Calculated properties

At the r2SCAN level, ZnAlBS4 (I-4, No. 82) shows a phonon free energy at 50 K of 59 meV per atom, a phonon free energy at 100 K of 57 meV per atom, a phonon free energy at 200 K of 46 meV per atom, a phonon free energy at 298 K of 28 meV per atom, a phonon free energy at 600 K of -67 meV per atom and a phonon free energy at 1000 K of -248 meV per atom. At the r2SCAN level, BiZn2O2(PO4) (Pnma) shows a phonon free energy at 50 K of 72 meV per atom, a phonon free energy at 100 K of 70 meV per atom, a phonon free energy at 200 K of 59 meV per atom, a phonon free energy at 298 K of 41 meV per atom, a phonon free energy at 600 K of -49 meV per atom and a phonon free energy at 1000 K of -223 meV per atom. According to r2SCAN, TmBi2O4Cl (P4/mmm, No. 123) has a phonon free energy at 50 K of 48 meV per atom, a phonon free energy at 100 K of 45 meV per atom, a phonon free energy at 200 K of 30 meV per atom, a phonon free energy at 298 K of 6 meV per atom, a phonon free energy at 600 K of -106 meV per atom and a phonon free energy at 1000 K of -313 meV per atom. According to r²SCAN+U, KCoPO4·H2O (Pc, No. 7) has a phonon free energy at 50 K of 125 meV per atom, a phonon free energy at 100 K of 124 meV per atom, a phonon free energy at 200 K of 115 meV per atom, a phonon free energy at 298 K of 100 meV per atom, a phonon free energy at 600 K of 25 meV per atom and a phonon free energy at 1000 K of -124 meV per atom.